formula  space group  system  method  remark  result
ordered Mg0.5Cd0.5Te  P3m1  tellurium monovacancy (V(Te)), 1a position (0, 0, 0.63), optimal growth conditions for forming this defect  r2SCAN+rVV10 with HSE06 band edges  further charges may be stable  formation energy at the VBM for charge state +2 -0.15 eV; formation energy at the VBM for charge state 0 1.79 eV; formation energy at the VBM for charge state -1 3.84 eV; formation energy at the VBM for charge state -2 5.80 eV; formation energy at the VBM for charge state -3 8.96 eV
ordered Hg0.75Zn0.25S  P-43m  sulfur-on-zinc antisite defect (S(Zn)), at the chemical potential limit most favorable to the defect  r2SCAN+rVV10 with HSE06 band edges  -  formation energy at the VBM for charge state +4 0.97 eV; formation energy at the VBM for charge state +2 0.78 eV; formation energy at the VBM for charge state +1 1.11 eV; formation energy at the VBM for charge state 0 1.75 eV; formation energy at the VBM for charge state -1 2.89 eV
Mg3Cs4H10  Cmce  hydrogen interstitial (H(i)), Δμ from equilibrium with the host's decomposition products  r2SCAN with HSE06 band edges  -  formation energy at the VBM for charge state +1 -0.83 eV; formation energy at the VBM for charge state 0 1.97 eV; formation energy at the VBM for charge state -1 4.49 eV
SnMg6O8  Fm-3m  oxygen interstitial (O(i)), at the chemical potential limit most favorable to the defect  r2SCAN with HSE06 band edges  further charges may be stable; The perfect crystal gains by a distortion that a defect or a carrier set off in another calculation, so it is probably unstable at 0 K, and these numbers are for the undistorted form  formation energy at the VBM for charge state 0 3.05 eV; formation energy at the VBM for charge state -1 7.13 eV; formation energy at the VBM for charge state -2 11.96 eV
CdCu2GeTe2Se2  Fmm2  indium replacing cadmium (In(Cd)), at the chemical potential limit most favorable to the defect  r2SCAN+rVV10 with HSE06 band edges  -  formation energy at the VBM for charge state +1 0.03 eV; formation energy at the VBM for charge state 0 0.62 eV
CaAl2O4  P21/m  interstitial Al, in the growth that favours it most  r2SCAN with HSE06 band edges  -  formation energy at the VBM for charge state +3 -6.57 eV; formation energy at the VBM for charge state +2 -3.41 eV; formation energy at the VBM for charge state +1 0.65 eV; formation energy at the VBM for charge state 0 6.68 eV; formation energy at the VBM for charge state -1 13.26 eV
InGeSe  R-3m  arsenic replacing selenium (As(Se)), at the chemical potential limit most favorable to the defect  r2SCAN+rVV10 with HSE06 band edges  -  formation energy at the VBM for charge state 0 0.99 eV; formation energy at the VBM for charge state -1 1.01 eV
RuTaAs  F-43m  tellurium replacing arsenic (Te(As)), at the chemical potential limit most favorable to the defect  r2SCAN with HSE06 band edges  -  formation energy at the VBM for charge state +1 -0.04 eV; formation energy at the VBM for charge state 0 1.28 eV